First-principles data

Crystal & Space group & Functional & Result \\
\hline
Ti$_{2}$PtSi$_{2}$ & C2/m, #12 & r2SCAN meta-GGA & unit-cell volume 302.0 Å³; number of formula units Z 4; volume per atom 15.10 Å³ \\
Ba2LuOsO6 & Fm-3m & r2SCAN meta-GGA & cell volume V (40 atoms) 572.0 Å³; volume per atom 14.30 Å³ \\
Re$_{4}$S$_{3}$Se$_{3}$Te$_{2}$ & Pm, #6 & DFT-LDA & conventional cell volume 232.4 Å³; number of formula units Z 1 \\
Pt$_{2}$Pb$_{3}$ & P$\bar{3}$m1, #164 & r2SCAN+rVV10 & volume of the conventional unit cell (Z = 1) 120.0 Å³ \\